First-principles data

Calculations on monoclinic Sr<sub>3</sub>LaZrNb<sub>3</sub>O<sub>12</sub> (C2/c, monoclinic) (double counting: following, bands: pbesol, kelvin: 600) with PBEsol+DMFT at 600 K yield a smaller of the magnetic-ion shares of the valence and conduction band edge states in DMFT, taken as 0 when no gap exists or a wide band sets it of 0.00 %.
With r²SCAN, we obtain for tetragonal Sc<sub>4</sub>FeAl<sub>3</sub> (P4/mmm, tetragonal) (remark: metallic, and in good metals electrons carry most of the heat) a bulk/shear modulus ratio of 2.19, a v<sub>l</sub> of 6.08 km s⁻¹, a v<sub>t</sub> of 3.24 km s⁻¹, an average sound velocity of 3.62 km s⁻¹, a T<sub>Debye</sub> of 407 K and a theoretical minimum κ<sub>L</sub> of 1.0 W/(m K).
With r²SCAN, we obtain for rhombohedral Zr<sub>2</sub>PTe (R3m, rhombohedral) a R at λ = 450 nm of 37 %, a R at λ = 550 nm of 39 %, a R at λ = 633 nm of 44 % and a R at λ = 650 nm of 45 %.
Calculations on monoclinic Ca<sub>3</sub>Ga<sub>2</sub>N<sub>4</sub> (C2/m, monoclinic) with r²SCAN yield a 1D u<sub>rms</sub>(Ca) at 0 K of 0.046 Å, a 1D u<sub>rms</sub>(Ga) at 0 K of 0.038 Å and a 1D u<sub>rms</sub>(N) at 0 K of 0.056 Å.